Calculated properties

Task: estimate the HSE06 hybrid DFT result for AgCaCuSb$_2$Sr$_3$ (Pmm2, no. 25) (1 + 1 superlattice).
Answer: volume 30.0 Å³ per atom

Task: estimate the r2SCAN+rVV10 result for C$_{11}$H$_{12}$Au$_2$Cl$_8$N$_2$ (Ima2, no. 46).
Answer: volume 14.2 Å³ per atom

Q: What does r2SCAN+rVV10 give for AsCdGaO (P1, no. 1)?
A: The volume is 18.4 Å³ per atom.

Q: What does r2SCAN meta-GGA give for AsAuF$_7$ (Imma, no. 74)?
A: The volume is 15.9 Å³ per atom.

Q: What does r2SCAN+rVV10 give for RbCdSnBr5 (C2/c)?
A: The volume is 36.7 Å³ per atom.

Q: What does r2SCAN+rVV10 give for AgGeMg$_2$PdSb (I2$_1$2$_1$2$_1$, no. 24)?
A: The volume is 20.2 Å³ per atom.

Task: estimate the GGA-PBEsol result for AuC$_2$K (P4$_2$/mmc, no. 131).
Answer: volume 24.4 Å³ per atom

Q: What does r2SCAN meta-GGA give for ScY (Pnma, no. 62)?
A: The volume is 29.2 Å³ per atom.

Q: What does mBEEF give for cubic CdO2 (Pa-3)?
A: The volume is 13.0 Å³ per atom.

Task: estimate the r2SCAN meta-GGA result for BSSe$_2$Y$_4$ (I-4m2, no. 119).
Answer: volume 22.3 Å³ per atom

Task: estimate the PET-OMat-S (machine-learned potential) result for CoFeSiZn (P4/mmm, no. 123) (1 + 1 superlattice).
Answer: volume 11.3 Å³ per atom

Task: estimate the r2SCAN+U result for Ag$_2$CrF$_8$Ga (Cmmm, no. 65).
Answer: volume 14.1 Å³ per atom

Task: estimate the HISS result for RuZr$_5$ (Cmmm, no. 65).
Answer: volume 21.4 Å³ per atom

Q: What does GGA-PBEsol give for Al$_5$IrNb$_2$ (C2/m, no. 12)?
A: The volume is 15.7 Å³ per atom.

Task: estimate the HISS result for C$_4$CoRuSc$_2$ (P-4m2, no. 115).
Answer: volume 10.6 Å³ per atom

Q: What does r2SCAN+rVV10 give for RbLaMnS3 (Cmcm)?
A: The volume is 28.1 Å³ per atom.

Task: estimate the WC result for AsAuTe$_4$ (C2/m, no. 12) (+0.75% uniaxial strain along [100]).
Answer: volume 26.9 Å³ per atom

Q: What does r2SCAN meta-GGA give for Ba$_2$Pd$_2$Sr (Immm, no. 71)?
A: The volume is 35.4 Å³ per atom.

Task: estimate the r2SCANh result for O$_8$Rb$_2$W (R-3c, no. 167).
Answer: volume 16.4 Å³ per atom

Task: estimate the r2SCAN meta-GGA result for Sc7P3 (P63mc).
Answer: volume 19.8 Å³ per atom

Task: estimate the r2SCAN meta-GGA result for Ga$_3$Pd$_2$Sc$_3$ (P-62m, no. 189).
Answer: volume 18.1 Å³ per atom

Q: What does r2SCAN meta-GGA give for Cd$_4$SeTe$_4$Zn (I-4m2, no. 119) (-1.5% biaxial strain in the (001) plane)?
A: The volume is 32.2 Å³ per atom.

Task: estimate the TM result for NbPt (Pmma).
Answer: volume 16.0 Å³ per atom

Task: estimate the GGA-PBEsol result for AgAu$_2$F$_6$Na$_3$ (C2/m, no. 12).
Answer: volume 14.9 Å³ per atom